Calculated properties

At the DFT (r2SCAN) level, NbMn2 in P63/mmc shows a cell volume of 176.6 Å³ and a number of atoms in the cell of 12.
At the PET-OMat-S (machine-learned potential) level, orthorhombic PtSi in Pnma shows a unit cell volume of 122.5 Å³, a number of atoms in the cell of 8 and a volume per atom of 15.31 Å³.
At the r²SCAN+rVV10 level, K2CeCl6 in C2/m shows a unit-cell volume (18 atoms) of 531.5 Å³.
At the r²SCAN+U level, Ni4Mn5O14 in P-1 shows a volume of the unit cell (Z = 1) of 222.4 Å³.
At the DFT (r2SCAN) level, NaMoNF4 in Cc shows a volume of the conventional unit cell of 430.1 Å³ and a number of formula units Z of 4.
According to DFT (r2SCAN), Zr5Ge4 in Pnma has a unit-cell volume of 697.0 Å³ and a number of atoms in the cell of 36.
At the PET-MAD-S 1.6 (machine-learned potential) level, Hf2ZrTiO8 in Pm shows a unit cell volume (12 atoms) of 237.4 Å³.
According to DFT (r2SCAN), K4Cu2AsSb in Amm2 has a unit cell volume of 483.5 Å³ and a number of formula units Z of 2.
According to r²SCAN+U, CaCrSiO5 in C2/c has a cell volume V of 352.6 Å³ and a number of atoms in the cell of 32.
At the DFT (r2SCAN) level, Li4PdH2F2 in I4/mmm shows a unit cell volume (18 atoms) of 160.7 Å³ and a volume per atom of 8.930 Å³.
According to DFT (r2SCAN), La2Bi4Sn6O21 in Fdd2 has a unit cell volume (Z = 8) of 3693 Å³.
At the SevenNet-l3i5 (machine-learned potential) level, La6As2S in C2/m (remark: doubtful: it relaxed to a cell whose proportions differ from the given one's by over 8%) shows a unit cell volume (18 atoms) of 556.8 Å³ and a volume per atom of 30.93 Å³.
At the DFT (PBEsol) level, YNiO3 in R-3c shows a volume of the conventional unit cell (hexagonal axes, Z = 6) of 304.7 Å³ and a volume per atom of 10.16 Å³.
At the r²SCAN+rVV10 level, GaSnO3Cl in R-3 shows a conventional cell volume (hexagonal axes, Z = 6) of 713.5 Å³.
According to hybrid DFT (HSE06), Pt5GaP in P4/mmm has a cell volume V (7 atoms) of 104.7 Å³ and a volume per atom of 14.96 Å³.
At the hybrid DFT (HSE06) level, AlB2-type TiB2 shows a cell volume (Z = 1) of 25.18 Å³ and a volume per atom of 8.394 Å³.